orthorhombic PtSi (100) on an orthorhombic Al₄CO₄ (010) substrate by r²SCAN+rVV10 with HSE06 band edges (remark: this method failed a lab check: a barrier's change between two metals on one substrate) => n-type barrier height 1.85 eV, p-type barrier height 3.36 eV
rock-salt HoS (100) on a tetragonal PtS (101) substrate by r²SCAN+rVV10 with HSE06 band edges (remark: this method failed a lab check: a barrier's change between two metals on one substrate; 4f levels left out) => n-type barrier height 0.62 eV, p-type barrier height 0.95 eV
YB2 on GaN(10-10) by r²SCAN with HSE06 band edges (remark: this method failed its lab check) => n-type barrier height 0.82 eV, p-type barrier height 2.33 eV
tetragonal MoSi₂ (001) on an orthorhombic Ca₃SiO (001) substrate by r²SCAN+rVV10 with HSE06 band edges (remark: this method failed a lab check: a barrier's change between two metals on one substrate) => n-type barrier height 0.849 eV, p-type barrier height -0.296 eV
cubic PdCu₃ (110) on a SiC (110) [F-43m] substrate by r²SCAN+rVV10 with HSE06 band edges (remark: this method failed a lab check: a barrier's change between two metals on one substrate) => n-type barrier height 0.726 eV, p-type barrier height 1.50 eV
LaH₂ on 6H-SiC (0001) by r²SCAN with HSE06 band edges (remark: this method failed its lab check) => n-type barrier height 0.45 eV, p-type barrier height 2.46 eV
P-62m TaN(10-11) on P63mc GaN(11-20) by r²SCAN+rVV10 with HSE06 band edges (remark: this method failed a lab check: a barrier's change between two metals on one substrate) => n-type barrier height 0.826 eV, p-type barrier height 2.37 eV; vs experiment: TaN on GaN: Schottky barrier for electrons = 0.68 eV
RhGa on Si(001) by r²SCAN with HSE06 band edges (remark: this method failed its lab check) => n-type barrier height 0.60 eV, p-type barrier height 0.52 eV
fcc Au (110) on a rhombohedral CaGa₂As₂ (11-20) substrate by r²SCAN+rVV10 with HSE06 band edges (remark: this method failed a lab check: a barrier's change between two metals on one substrate) => n-type barrier height 0.772 eV, p-type barrier height -0.369 eV
Hf₀.₈Sc₀.₂O₁.₉ in contact with monolayer WSe₂ by r²SCAN with hybrid band edges (remark: a learned potential made the glass; this method failed its lab check) => conduction band offset (Hf₀.₈Sc₀.₂O₁.₉ relative to WSe₂) 1.656 eV, valence band offset (barrier for holes) 2.814 eV
bcc Mo (110) on a trigonal SrSb₂O₆ (10-11) substrate by r²SCAN+rVV10 with HSE06 band edges (remark: this method failed a lab check: a barrier's change between two metals on one substrate) => n-type barrier height 0.48 eV, p-type barrier height 4.37 eV
B₀.₉Ti₀.₁O₁.₅₅ in contact with GaAs by r²SCAN with hybrid band edges (remark: a learned potential made the glass; this method failed its lab check) => conduction band offset (B₀.₉Ti₀.₁O₁.₅₅ relative to GaAs) 2.68 eV, valence band offset (barrier for holes) 4.761 eV